Calculated properties

crystal; space group; method; remark; magnetic moment [μB per formula unit]
FePd2Ni6; C2/m; vdW-DF-cx; -; 7.34
Pt11Ge6; P-4m2; DFT (r2SCAN); -; 0.00
Na3Au3As2; R-3m; r²SCAN+rVV10; -; 0.00
RuPd2; P4/nmm; DFT (PBE); -; 0.00
Mn5O8; C2/m; r²SCAN+U; -; 0.00
GdKS2; R-3m; DFT-LDA; other calculations of this phase find no net moment; 7.0
CoAg4Sn; C2/m; GAM; another spin order may be lower; 1.67
SrTiSiO5; C2/c; DFT (r2SCAN); -; 0.00
MgMn2Fe3O8; Cm; r²SCAN+U; -; 14.0
HfVSi; F-43m; DFT (PBEsol); another spin order may be lower; 3.65
V5Mn2Zn3; Pmm2; DFT (r2SCAN); the magnetic order is undecided; 0.36
CaSb4Te7; P-3m1; DFT (r2SCAN); -; 0.00
LiCuO; Cmme; DFT (r2SCAN); -; 0.00
BaSr2As14; P21/c; r²SCAN+rVV10; -; 0.00
V3GaB8; P6/mmm; DFT (r2SCAN); -; 0.00
RbErS2; P63/mmc; HISS; another spin order may be lower; 3.0
BaCuGe; P213; vdW-DF-cx; -; 0.00
Mn2Sb; P4/nmm; DFT (PBEsol); not the ground state; 4.96
Rb3Mn2Br2Cl5; I4/mmm; r²SCAN+U+rVV10; -; 0.00
Sr10Bi4O3; I4/mmm; r²SCAN+rVV10; -; 0.00
MnNi7; P-6m2; DFT (PBEsol); another spin order may be lower; 7.36
HfNi2Si2; I4/mmm; DFT (r2SCAN); -; 0.00
CdInSbTe; R3m; r²SCAN+rVV10; -; 0.00
MnRu5Sn6; C2/m; DFT (r2SCAN); another spin order may be lower; 6.21